Calculated properties

When Co17Gd2 (R-3m) is measured, the density is 8.87 g/cm³ (Th2Zn17 type, single crystal). When rhombohedral Co$_{17}$Gd$_2$ is calculated with r2SCAN, the ρ is 9.11 g/cm^3.